Calculated properties

We ran mBEEF on hexagonal NaBC in P6̄m2 and found that its cell volume V is 28.13 Å³ and its number of formula units Z is 1.
When rhombohedral Mn₃ScS₄ in R3̄m is calculated with SevenNet-l3i5 (machine-learned potential), the unit cell volume (hexagonal axes) is 405.5 Å³ and the number of atoms in the cell is 24.
We ran HSE on Ga2Al8P4Sb5As in C2 and found that its volume of the unit cell is 992.2 Å³ and its number of atoms in the cell is 40.
We ran HSE on rhombohedral SnCdCl₆ in R3̄ and found that its cell volume (hexagonal axes, Z = 3) is 616.4 Å³ and its volume per atom is 25.69 Å³.
We ran r²SCAN on rocksaline MoMgN₂ and found that its unit cell volume (Z = 2) is 77.20 Å³.
When trigonal AgAlSeS in P3m1 is calculated with r2SCAN+SOC, the cell volume is 238.2 Å³ and the number of atoms in the cell is 12.
We ran r2SCAN+D3(BJ) on Au2BrI in P42cm and found that its volume of the conventional unit cell is 239.1 Å³ and its number of atoms in the cell is 8.
We ran optB86b-vdW on rhombohedral LiClO₃ in R3̄ and found that its unit cell volume (hexagonal axes, Z = 6) is 351.6 Å³.